compound & theory & lattice thermal conductivity along the a axis at 300 K from the Boltzmann transport equation with r2SCAN [W m⁻¹ K⁻¹] & b-axis κ$_{l}$ at T = 300 K obtained by solving the BTE with the r²SCAN functional [W m⁻¹ K⁻¹] & c-axis lattice thermal conductivity at 300 K from the Boltzmann transport equation with r2SCAN [W m⁻¹ K⁻¹] & phonon mean free path at which the normalized cumulative κ$_{L}$ reaches 0.5 (BTE with r2SCAN, T = 300 K) [nm] & directionally averaged lattice thermal conductivity κ$_{l}$ at 300 K for a monoisotopic composition (Peierls–Boltzmann equation, r2SCAN) [W m⁻¹ K⁻¹] & 4-phonon to total scattering rate ratio for heat-carrying modes (phonon BTE, r2SCAN, 300 K) [%] \\
\hline
orthorhombic CaGe$_{2}$O$_{5}$ & r2SCAN meta-GGA & 7.74 & 11.56 & 11.97 & 63.3 & 10.59 & 3.2 \\